Calculated properties

Q: What does r²SCAN+rVV10 give for BiRb4S8Sm3 in R-3m, rhombohedral?
A: The energy above the convex hull is 0.0 meV/atom and the ρ_calc is 4.63 g cm⁻³.

Task: estimate the r2SCAN result for the (10-11) surface of Ca2Zn6Ga in P-3m1 (ending in Ca over Zn).
Answer: direction-averaged surface stress (tensile positive) 0.7 N/m

Task: estimate the r²SCAN+rVV10 result for Nb2PS10 in P21212.
Answer: phonon cutoff frequency 624 cm-1, first moment of the normalized phonon density of states 276 cm-1, first-moment Debye temperature 530 K, maximum phonon gap 50 cm-1, phonon zero-point energy E_ZP 51.3 meV/atom and specific heat at constant volume at 298 K 0.508 J/(g K)

Q: What does PET-OMat-S (machine-learned potential) give for Ge4MnRu3 in R3, rhombohedral?
A: The enthalpy of formation is -0.22 eV/atom.

Q: What does mBEEF give for CrMn3Ni2 in Amm2, orthorhombic?
A: The electronic DOS in a window of about ±0.2 eV centered on the Fermi energy is 1.250 states/eV per atom.

Task: estimate the r²SCAN+rVV10 result for PdAs2(111) (Pa-3) with a Cu(111) (Fm-3m) overlayer.
Answer: interface separation energy 2.36 J/m2, shortest distance across the interface 2.40 Å and work function of Cu minus that of PdAs2 0.499 eV

Task: estimate the HSE06 result for BHKO9P2V in P-1, triclinic.
Answer: magnitude of the largest V magnetic moment within atomic spheres 1.55 Bohr magnetons

Task: estimate the r2SCAN result for Ag5AuZn6 in Immm, orthorhombic.
Answer: optical dielectric constant (real part, 633 nm) -11 and imaginary relative permittivity (2nk) at 633 nm 5.1

Task: estimate the the Boltzmann equation for a metal (r²SCAN, scaled by Ziman's formula, with PBEsol's spin-orbit correction) result for Hf3N4Sc in Cmmm, orthorhombic (spin-orbit: if heavy).
Answer: Ziman resistivity ρ_e-ph at T = 77 K (r²SCAN plus SOC correction, if any) 1.69 μΩ·cm

Task: estimate the r2SCAN result for GaMg6Zn in I4/mmm, tetragonal.
Answer: magnitude of C_Q(Ga) 8.83 MHz and highest Ga NQR frequency 4.41 MHz

Q: What does r2SCAN give for Nb6O16Sr in Amm2, orthorhombic?
A: The number of 4d electrons per niobium atom in filled states is 2.5, the barycentre of the filled part of the Nb 4d band referenced to the valence band edge E_v is -4.05 eV, the number of 2p electrons per oxygen atom in filled states is 4.9 and the barycentre of the filled part of the O 2p band referenced to the valence band edge E_v is -2.65 eV.

Task: estimate the r²SCAN+SOC result for electron carriers in As4HfPd4Ti2 in Pm, monoclinic (remark: The undoped crystal's own electrons and holes change the coefficient by 10 μV/K or more up to 10²¹ per cm³ at 300 K, up to 10²¹ at 600 K and up to 10²¹ at 900 K, and the second set's often at heavier doping and lower temperature too. Those values, of which some even have their sign reversed, hang on the overlap, and on giving electrons and holes the same relaxation time. r2SCAN can close a real gap. HSE06 gives these bands no gap).
Answer: thermopower at 300 K for a doping level of 1e+18 cm⁻³ -4 μV/K, thermopower at 300 K for a doping level of 1e+19 cm⁻³ -5 μV/K, thermopower at 300 K for a doping level of 1e+20 cm⁻³ -13 μV/K and thermopower at 300 K for a doping level of 1e+21 cm⁻³ -38 μV/K